DFT results

formula & space group & functional & result \\
\hline
Sn$_{2}$Ge$_{3}$S$_{5}$ & C2/m & DFT (PBEsol) & cell volume V (20 atoms) 418.2 Å³ \\
HfSiO4 & P-6m2 & SevenNet-l3i5+D3(BJ) (machine-learned potential) & cell volume 278.1 Å³; number of atoms in the cell 12 \\